compound	symmetry	method	result
Mg6PtIn3	Pnnm, #58	r²SCAN	interband ε2 at 0.5 eV 145; interband ε2 at 0.75 eV 87; interband ε2 at 1 eV 69; interband ε2 at 1.25 eV 48; interband ε2 at 1.5 eV 33; interband ε2 at 2 eV 17
Ba3Pd3Au2	Cmcm, #63	r²SCAN	interband ε2 at 0.5 eV 33; interband ε2 at 0.75 eV 27; interband ε2 at 1 eV 20; interband ε2 at 1.25 eV 17; interband ε2 at 1.5 eV 13; interband ε2 at 2 eV 11
BaYPdS3	Cmcm, #63	r²SCAN	interband ε2 at 3 eV 1.5; interband ε2 at 5 eV 6.0
Eu3GaP3	Cmce, #64	r²SCAN+rVV10	interband ε2 at 3 eV 7.5; interband ε2 at 5 eV 10
Ba2Ca2Zn	I4/mmm, #139	r²SCAN	interband ε2 at 0.5 eV 43; interband ε2 at 0.75 eV 37; interband ε2 at 1 eV 31; interband ε2 at 1.25 eV 22; interband ε2 at 1.5 eV 13; interband ε2 at 2 eV 6.4
Ba3Ag2Zn2P4	P-3m1	r²SCAN+rVV10	interband ε2 at 0.5 eV 0.20; interband ε2 at 0.75 eV 0.13; interband ε2 at 1 eV 0.20; interband ε2 at 1.25 eV 0.72; interband ε2 at 1.5 eV 1.5; interband ε2 at 2 eV 7.8
Nb12Rh3Ir	Pmmm, #47	r²SCAN	interband ε2 at 0.5 eV 105; interband ε2 at 0.75 eV 82; interband ε2 at 1 eV 63; interband ε2 at 1.25 eV 52; interband ε2 at 1.5 eV 53; interband ε2 at 2 eV 36
YCmO4	R-3m	r²SCAN	interband ε2 at 3 eV 2.6; interband ε2 at 5 eV 1.9
LaAg2Sn	P63/mmc, #194	r²SCAN	interband ε2 at 3 eV 14; interband ε2 at 5 eV 6.9
Hf3PdC	Cmcm	r²SCAN	interband ε2 at 0.5 eV 64; interband ε2 at 0.75 eV 46; interband ε2 at 1 eV 33; interband ε2 at 1.25 eV 32; interband ε2 at 1.5 eV 27; interband ε2 at 2 eV 18
YB2C2	I4/mcm	r²SCAN	interband ε2 at 0.5 eV 1.2; interband ε2 at 0.75 eV 0.60; interband ε2 at 1 eV 0.54; interband ε2 at 1.25 eV 0.64; interband ε2 at 1.5 eV 1.1; interband ε2 at 2 eV 3.9
MnTe2	R-3m	r²SCAN+rVV10	interband ε2 at 3 eV 9.1; interband ε2 at 5 eV 7.4
Ag2Au3Al2	C2/m	r²SCAN	interband ε2 at 0.5 eV 72; interband ε2 at 0.75 eV 43; interband ε2 at 1 eV 27; interband ε2 at 1.25 eV 22; interband ε2 at 1.5 eV 17; interband ε2 at 2 eV 18
Ca2Ru2Al	Immm, #71	r²SCAN	interband ε2 at 0.5 eV 26; interband ε2 at 0.75 eV 14; interband ε2 at 1 eV 19; interband ε2 at 1.25 eV 19; interband ε2 at 1.5 eV 20; interband ε2 at 2 eV 19
Mg8Pd2Sn	Imm2	r²SCAN	interband ε2 at 0.5 eV 80; interband ε2 at 0.75 eV 59; interband ε2 at 1 eV 42; interband ε2 at 1.25 eV 33; interband ε2 at 1.5 eV 32; interband ε2 at 2 eV 24
Cu3Al	Pmmm, #47	r²SCAN	interband ε2 at 3 eV 9.9; interband ε2 at 5 eV 7.5
Pd2CuAl3	P-3m1, #164	r²SCAN	interband ε2 at 3 eV 13; interband ε2 at 5 eV 5.5
Ho6Cu16Al7	Fm-3m, #225	r²SCAN	interband ε2 at 3 eV 9.9; interband ε2 at 5 eV 7.2
IrSnP	P21/c, #14	r²SCAN	interband ε2 at 3 eV 16; interband ε2 at 5 eV 12
Pd5Pt4Ag	P4/mmm, #123	r²SCAN	interband ε2 at 3 eV 11; interband ε2 at 5 eV 4.3
Ca3PdSn3Bi2	P-62m, #189	r²SCAN+rVV10	interband ε2 at 3 eV 13; interband ε2 at 5 eV 7.9
Ba2MgAl2	C2/m	r²SCAN	interband ε2 at 3 eV 9.3; interband ε2 at 5 eV 3.3
FeNi2Zn	Pmmm	r²SCAN	interband ε2 at 0.5 eV 35; interband ε2 at 0.75 eV 22; interband ε2 at 1 eV 18; interband ε2 at 1.25 eV 19; interband ε2 at 1.5 eV 20; interband ε2 at 2 eV 19
LaMgPd2In4	Amm2, #38	r²SCAN	interband ε2 at 3 eV 13; interband ε2 at 5 eV 5.6
ordered Mg2Ga0.5Al0.5	Amm2, #38	r²SCAN	interband ε2 at 0.5 eV 108; interband ε2 at 0.75 eV 73; interband ε2 at 1 eV 58; interband ε2 at 1.25 eV 41; interband ε2 at 1.5 eV 45; interband ε2 at 2 eV 20
ScCuAs2	I4/mmm, #139	r²SCAN	interband ε2 at 3 eV 15; interband ε2 at 5 eV 9.0
BaRhBi	C2/m, #12	r²SCAN+rVV10	interband ε2 at 3 eV 9.1; interband ε2 at 5 eV 6.7
RhAs3	Im-3	r²SCAN	interband ε2 at 3 eV 27; interband ε2 at 5 eV 12
LaZn11Ge	C2/m, #12	r²SCAN	interband ε2 at 3 eV 14; interband ε2 at 5 eV 5.0
InSn2	I4/mmm, #139	r²SCAN	interband ε2 at 3 eV 7.3; interband ε2 at 5 eV 1.3
Ca3CuGa3	C2/m, #12	r²SCAN	interband ε2 at 0.5 eV 58; interband ε2 at 0.75 eV 36; interband ε2 at 1 eV 28; interband ε2 at 1.25 eV 21; interband ε2 at 1.5 eV 24; interband ε2 at 2 eV 15
Y6Ag5	Immm	r²SCAN	interband ε2 at 0.5 eV 102; interband ε2 at 0.75 eV 52; interband ε2 at 1 eV 27; interband ε2 at 1.25 eV 16; interband ε2 at 1.5 eV 10; interband ε2 at 2 eV 8.1